First-principles data

r2SCAN + spin-orbit coupling gives positive charge carriers (holes) in Zn(OTf)2 [R$\bar{3}$] a Seebeck coefficient (1e+18 cm⁻³ doping, 300 K) of 741 μV K⁻¹, a Seebeck coefficient (1e+19 cm⁻³ doping, 300 K) of 543 μV K⁻¹, a Seebeck coefficient (1e+20 cm⁻³ doping, 300 K) of 344 μV K⁻¹ and a Seebeck coefficient (1e+21 cm⁻³ doping, 300 K) of 144 μV K⁻¹. r2SCAN + spin-orbit coupling predicts that electrons in the conduction band of Mo$_3$RbSe$_3$ [P6$_3$/m] (remark: The undoped crystal's own electrons and holes change the coefficient by 10 μV/K or more up to 10²⁰ per cm³ at 300 K, up to 10²⁰ at 600 K and up to 10²¹ at 900 K, and the second set's often at heavier doping and lower temperature too. Those values hang on the gap, and on giving electrons and holes the same relaxation time. r2SCAN can close a real gap. HSE06 gives these bands no gap) has a Seebeck coefficient (1e+18 cm⁻³ doping, 300 K) of -2 μV K⁻¹, a Seebeck coefficient (1e+19 cm⁻³ doping, 300 K) of -7 μV K⁻¹ and a Seebeck coefficient (1e+21 cm⁻³ doping, 300 K) of -22 μV K⁻¹. r2SCAN + spin-orbit coupling predicts that electrons in the conduction band of InYLa$_2$O$_6$ [P2$_1$/c] has a Seebeck coefficient (1e+18 cm⁻³ doping, 300 K) of -427 μV K⁻¹, a Seebeck coefficient (1e+19 cm⁻³ doping, 300 K) of -235 μV K⁻¹, a Seebeck coefficient (1e+20 cm⁻³ doping, 300 K) of -81 μV K⁻¹ and a Seebeck coefficient (1e+21 cm⁻³ doping, 300 K) of -33 μV K⁻¹. HSE06 + spin-orbit coupling predicts that electrons in the conduction band of Sr$_3$SeS$_2$ [Immm] has a Seebeck coefficient (1e+18 cm⁻³ doping, 300 K) of -491 μV K⁻¹, a Seebeck coefficient (1e+19 cm⁻³ doping, 300 K) of -296 μV K⁻¹, a Seebeck coefficient (1e+20 cm⁻³ doping, 300 K) of -122 μV K⁻¹ and a Seebeck coefficient (1e+21 cm⁻³ doping, 300 K) of -29 μV K⁻¹. HSE06 + spin-orbit coupling predicts that electrons in the conduction band of antifluorite sodium monosulfide has a Seebeck coefficient (1e+18 cm⁻³ doping, 300 K) of -342 μV K⁻¹, a Seebeck coefficient (1e+19 cm⁻³ doping, 300 K) of -159 μV K⁻¹ and a Seebeck coefficient (1e+20 cm⁻³ doping, 300 K) of -44 μV K⁻¹. HSE06 + spin-orbit coupling predicts that positive charge carriers (holes) in AlTa$_3$P$_6$O$_{24}$ [R3] (remark: The holes are so heavy that they may hop rather than move in bands, which the calculation assumes) has a Seebeck coefficient (1e+18 cm⁻³ doping, 300 K) of 709 μV K⁻¹, a Seebeck coefficient (1e+19 cm⁻³ doping, 300 K) of 511 μV K⁻¹, a Seebeck coefficient (1e+20 cm⁻³ doping, 300 K) of 317 μV K⁻¹ and a Seebeck coefficient (1e+21 cm⁻³ doping, 300 K) of 146 μV K⁻¹. HSE06 + spin-orbit coupling gives electrons in the conduction band of AlIrRuHf [F$\bar{4}$3m] a Seebeck coefficient (1e+18 cm⁻³ doping, 300 K) of -615 μV K⁻¹, a Seebeck coefficient (1e+19 cm⁻³ doping, 300 K) of -417 μV K⁻¹, a Seebeck coefficient (1e+20 cm⁻³ doping, 300 K) of -223 μV K⁻¹ and a Seebeck coefficient (1e+21 cm⁻³ doping, 300 K) of -56 μV K⁻¹. HSE06 + spin-orbit coupling gives positive charge carriers (holes) in Bi$_2$BaO$_4$ [C2/m] a Seebeck coefficient (1e+18 cm⁻³ doping, 300 K) of 689 μV K⁻¹, a Seebeck coefficient (1e+19 cm⁻³ doping, 300 K) of 491 μV K⁻¹, a Seebeck coefficient (1e+20 cm⁻³ doping, 300 K) of 297 μV K⁻¹ and a Seebeck coefficient (1e+21 cm⁻³ doping, 300 K) of 124 μV K⁻¹. HSE06 + spin-orbit coupling gives positive charge carriers (holes) in BaAsSe$_2$ [C2] a Seebeck coefficient (1e+18 cm⁻³ doping, 300 K) of 586 μV K⁻¹, a Seebeck coefficient (1e+19 cm⁻³ doping, 300 K) of 393 μV K⁻¹, a Seebeck coefficient (1e+20 cm⁻³ doping, 300 K) of 231 μV K⁻¹ and a Seebeck coefficient (1e+21 cm⁻³ doping, 300 K) of 97 μV K⁻¹. r2SCAN + spin-orbit coupling gives positive charge carriers (holes) in ordered GeTe$_{0.5}$Se$_{0.5}$ [Pm] (remark: The undoped crystal's own electrons and holes change the coefficient by 10 μV/K or more up to 10¹⁸ per cm³ at 300 K, up to 10¹⁹ at 600 K and up to 10²⁰ at 900 K, and the second set's often at heavier doping and lower temperature too. Those values hang on the gap, and on giving electrons and holes the same relaxation time. r2SCAN usually makes a gap too narrow. HSE06 gives these bands a gap of 0.11 eV) a Seebeck coefficient (1e+18 cm⁻³ doping, 300 K) of 85 μV K⁻¹, a Seebeck coefficient (1e+19 cm⁻³ doping, 300 K) of 134 μV K⁻¹, a Seebeck coefficient (1e+20 cm⁻³ doping, 300 K) of 100 μV K⁻¹ and a Seebeck coefficient (1e+21 cm⁻³ doping, 300 K) of 36 μV K⁻¹. r2SCAN + spin-orbit coupling gives electrons in the conduction band of Sn$_3$Zn$_2$O$_8$ [C2/m] a Seebeck coefficient (1e+18 cm⁻³ doping, 300 K) of -314 μV K⁻¹, a Seebeck coefficient (1e+19 cm⁻³ doping, 300 K) of -136 μV K⁻¹ and a Seebeck coefficient (1e+20 cm⁻³ doping, 300 K) of -36 μV K⁻¹. r2SCAN + spin-orbit coupling predicts that electrons in the conduction band of NbCuS$_3$ [Pnma] (remark: The undoped crystal's own electrons and holes change the coefficient by 10 μV/K or more up to 10¹⁹ per cm³ at 600 K and up to 10²⁰ at 900 K, and the second set's often at heavier doping and lower temperature too. Those values, of which some even have their sign reversed, hang on the gap, and on giving electrons and holes the same relaxation time. r2SCAN usually makes a gap too narrow) has a Seebeck coefficient (1e+18 cm⁻³ doping, 300 K) of -636 μV K⁻¹, a Seebeck coefficient (1e+19 cm⁻³ doping, 300 K) of -438 μV K⁻¹, a Seebeck coefficient (1e+20 cm⁻³ doping, 300 K) of -244 μV K⁻¹ and a Seebeck coefficient (1e+21 cm⁻³ doping, 300 K) of -75 μV K⁻¹. HSE06 + spin-orbit coupling predicts that electrons in the conduction band of CuBO$_2$ [I$\bar{4}$2d] has a Seebeck coefficient (1e+18 cm⁻³ doping, 300 K) of -408 μV K⁻¹, a Seebeck coefficient (1e+19 cm⁻³ doping, 300 K) of -216 μV K⁻¹ and a Seebeck coefficient (1e+20 cm⁻³ doping, 300 K) of -71 μV K⁻¹. HSE06 + spin-orbit coupling predicts that electrons in the conduction band of KH$_3$FPO$_4$ [P2$_1$/c] has a Seebeck coefficient (1e+18 cm⁻³ doping, 300 K) of -411 μV K⁻¹, a Seebeck coefficient (1e+19 cm⁻³ doping, 300 K) of -219 μV K⁻¹ and a Seebeck coefficient (1e+20 cm⁻³ doping, 300 K) of -71 μV K⁻¹. r2SCAN + spin-orbit coupling predicts that electrons in the conduction band of ordered AgIn$_{0.5}$Al$_{0.5}$Se$_2$ [I$\bar{4}$] has a Seebeck coefficient (1e+18 cm⁻³ doping, 300 K) of -236 μV K⁻¹, a Seebeck coefficient (1e+19 cm⁻³ doping, 300 K) of -84 μV K⁻¹ and a Seebeck coefficient (1e+20 cm⁻³ doping, 300 K) of -24 μV K⁻¹. r2SCAN + spin-orbit coupling predicts that electrons in Sr5Si3 [I4/mcm] (remark: The undoped crystal's own electrons and holes change the coefficient by 10 μV/K or more up to 10²¹ per cm³ at 300 K, up to 10²¹ at 600 K and up to 10²¹ at 900 K, and the second set's often at heavier doping and lower temperature too. Those values, of which some even have their sign reversed, hang on the overlap, and on giving electrons and holes the same relaxation time. r2SCAN can close a real gap. HSE06 gives these bands no gap) has a Seebeck coefficient (1e+18 cm⁻³ doping, 300 K) of 11 μV K⁻¹, a Seebeck coefficient (1e+19 cm⁻³ doping, 300 K) of 11 μV K⁻¹, a Seebeck coefficient (1e+20 cm⁻³ doping, 300 K) of 11 μV K⁻¹ and a Seebeck coefficient (1e+21 cm⁻³ doping, 300 K) of -13 μV K⁻¹.